First-principles data

| compound | space group | functional | net magnetic moment [μB/formula unit] |
|---|---|---|---|
| orthorhombic Au2Sr2SbAs | Pmmn | r²SCAN+rVV10 | 0.00 |